Computed values

[r²SCAN] Ba2Ag6As5 (space group I4/mmm), (107) surface: work function φ = 4.0 eV
[HSE] Al2HfO5 glass, Ce_{Al} defect, mean of the individual site values (remark: this method failed its lab check; a learned potential made the glass): ε(+1/0) − E_v = 2.94 eV, E_c − ε(+1/0) = 2.79 eV
[r2SCAN+D3(BJ)] orthorhombic CdPd2Pt2 (space group Immm): electronic DOS in a window of about ±0.2 eV centered on the Fermi energy = 0.979 states/eV per atom
[HSE] GeO2 glass, Nb_{Ge} defect, mean of the individual site values (remark: this method missed its lab check; a learned potential made the glass; only 2 of 6 sites gave a value): vertical transition level (+1 → 0) relative to the valence band maximum = 5.37 eV, E_C − E_t, vertical transition +1 → 0 = -0.20 eV
[r²SCAN] CeCo4B4-type B4DyRh4: L* = 77, color coordinate a* = 3, CIELAB b* (+ yellow, − blue) = -2, CIE 1976 a,b chroma = 3
[r2SCAN+rVV10] γ′-Cu3Al(100) on a trigonal TiS2(0001) substrate (remark: this method failed a lab check: work of separation): interfacial work of separation = 1.12 J/m^2
[r²SCAN] rhombohedral Cd2HgO3 (space group R-3m): lowest zone-center optical phonon frequency (negative if imaginary) = 66.63 cm-1
[r2SCAN+rVV10] triclinic C12H10BiCl3N2 (space group P-1): ΔH_f = -0.2 eV/atom